| formula | symmetry | system | functional | remark | result |
|---|---|---|---|---|---|
| Fr2MoOCl5 | I4mm | (100) surface, 10.9 Å film | HSEsol | - | surface IP 6.63 eV |
| Mg$_2$VO$_4$ | I4$_1$/amd | (110)-oriented surface, terminated by a half-occupied layer of Mg$_2$O$_4$ over V, from the bulk band edges | r²SCAN+U | - | surface IP 4.79 eV |
| As$_2$Se$_2$S | R-3m | (0001)-oriented surface, terminated by Se over As, from the bulk band edges | HSE | - | surface IP 5.32 eV |
| MgSiF6 | R-3 | (01-12) surface | r²SCAN+rVV10 | - | surface IP 10.14 eV |
| Bi$_4$Nb$_2$O$_{11}$ | P-1 | (010)-oriented surface, terminated by BiO over O, from the bulk band edges | HSE | - | surface IP 6.20 eV |
| ordered InP$_{0.5}$As$_{0.5}$ | Pmc2$_1$ | (010)-oriented surface, film thickness 14.6 Å | GGA-PBEsol | - | surface IP 4.88 eV |
| GeO$_2$ | - | (001) slab, ~10 Å thick, outermost O replaced by Se | r²SCAN | - | IP 6.75 eV |
| CaY2ZrO6 | R3 | (11-20) surface, ending in O over O and O, from the bulk band edges | r²SCAN | - | surface IP 6.59 eV |
| Zn$_3$MnSe$_4$ | I-42m | (102)-oriented surface, terminated by Zn$_3$MnSe$_4$ over Zn$_3$MnSe$_4$, from the bulk band edges | HSE | - | surface IP 6.26 eV |
| LaAuOSe | Cmme | (111) surface, ending in half a plane of Au over La, from the bulk band edges | r²SCAN | - | surface IP 3.38 eV |
| C4H14F2N2O10P2U2 | P-1 | (001) surface, ending in H (out of NHF) over NF (out of NHF) and H, from the bulk band edges | HSE | - | surface IP 7.27 eV |
| Sr$_5$W$_3$O$_{14}$ | Cc | (001)-oriented surface, terminated by Sr over Sr and O, from the bulk band edges | r²SCAN | - | surface IP 3.88 eV |
| CuZn2AlS4 | I-42m | (110) surface, ending in CuAlS2 over Zn2S2, from the bulk band edges | r²SCAN | - | surface IP 5.60 eV |
| C$_6$H$_8$KN$_5$O$_2$ | C2/c | (100)-oriented surface, terminated by H over H and H, from the bulk band edges | r²SCAN+rVV10 | - | surface IP 5.97 eV |
| Ca5SnTe6 | C2/m | (131) surface, ending in Ca5SnTe6 over Ca5SnTe6, from the bulk band edges | HSE | - | surface IP 4.79 eV |
| stannite Cu$_2$HgSnS$_4$ | - | (001)-oriented surface | r²SCAN+rVV10 | - | surface IP 5.17 eV |
| Ba6Y2W3O18 | R-3m | (01-12) surface, ending in Y over BaO, from the bulk band edges | r²SCAN | - | surface IP 3.33 eV |
| CaZn$_2$Sb$_2$ | P-3m1 | (0001)-oriented surface | r²SCAN | - | surface IP 4.53 eV |
| Ca(H2SO4)2(HSO4)2 | P-1 | (011) surface, ending in O (out of SO3) over H, SO2 (out of SO3) and O, from the bulk band edges | r²SCAN+rVV10 | - | surface IP 9.17 eV |
| HoHSe | P-6m2 | (11-22)-oriented surface, terminated by HoHSe over HoHSe, from the bulk band edges | HSE | 4f levels left out | surface IP 4.48 eV |
| MgIn$_2$Se$_4$ | I-42m | (101)-oriented surface, film thickness 10.3 Å | r²SCAN+SOC | - | surface IP 6.15 eV |
| La$_2$IrO$_5$ | I4/m | (210)-oriented surface, terminated by LaO over IrO$_3$, from the bulk band edges | r²SCAN | - | surface IP 4.17 eV |
| Ba$_2$Sb$_2$O$_2$Se$_3$ | C2/m | (001)-oriented surface, terminated by a half-occupied layer of Se over Sb, Se and O, from the bulk band edges | HSE | - | surface IP 5.23 eV |
| Lu2MoO6 | I-42m | (103) surface, ending in O over O and Lu, from the bulk band edges | r²SCAN | - | surface IP 7.51 eV |